* orthorhombic Ag2CaGeSe4 (#23), hole carriers: HSE06+SOC thermopower S with 1e+18 carriers/cm³ at 900 K 301 μV/K, thermopower S with 1e+19 carriers/cm³ at 900 K 317 μV/K, thermopower S with 1e+20 carriers/cm³ at 900 K 143 μV/K
* ordered Hf0.5Zr0.5O2(102) slab (#115), terminated by half a layer of O over half a layer of O and Zr, from the bulk band edges: r²SCAN surface ionization energy 8.26 eV
* hexagonal GaSc4C2S (#187): r²SCAN reflectance dip wavelength 400 nm, dip reflectivity R_dip 29 %
* monoclinic MgV2O6(001) deposited on tetragonal GeO2(101): r2SCAN+rVV10 work of interfacial separation 1.34 J m⁻², shortest interfacial contact distance 1.85 Å, interfacial dipole energy -2.02 eV